First-principles data

[r²SCAN+rVV10] R-3c AlF3(11-20) on P63/mmc Ru(10-10) (remark: an idealized interface; this method failed its lab check): inverse interface capacitance with frozen ions = -0.3 m²/F, added equivalent oxide thickness with frozen ions = -0.1 Å
[r²SCAN+rVV10] P4/nmm LaOBr(001) on P42/mnm IrO2(110) (remark: an idealized interface; this method failed its lab check): inverse interface capacitance with frozen ions = 3.8 m²/F, added equivalent oxide thickness with frozen ions = 1.3 Å
[r²SCAN+rVV10] rhombohedral YOF(01-12) on top of β-Mo2N(101), which rearranged (remark: an idealized interface; this method failed its lab check): inverse interface capacitance with frozen ions = 0.0 m²/F, added equivalent oxide thickness with frozen ions = 0.0 Å
[r²SCAN+rVV10] cubic BaZrO3(100) on top of β-Mo2N(001) (remark: carriers leaked into the film; an idealized interface; this method failed its lab check): inverse interface capacitance with frozen ions = -2.2 m²/F, added equivalent oxide thickness with frozen ions = -0.7 Å